Crystal & Space group & System & Functional & Result \\
\hline
Ce2NiIr & P21/m & - & r²SCAN & sizes of spin moments (with spin-orbit coupling, Ce) 0.23 μB; net spin moment (with spin-orbit coupling) 0.48 μB per formula unit \\
Li4Cu2SbAsS8 & P1 & - & r²SCAN & formation energy -0.75 eV/atom \\
Co1 Cu1 Pt1 S4 & #74 & holes & HSE06 + spin-orbit coupling & highest power factor over relaxation time (300 K) 13 ×10¹⁰ W/(m K² s); highest power factor over relaxation time (600 K) 39 ×10¹⁰ W/(m K² s); highest power factor over relaxation time (900 K) 62 ×10¹⁰ W/(m K² s) \\
Ca1 Cu1 N1 & #131 & - & r²SCAN & isochoric specific heat at 298 K 0.539 J/(g K) \\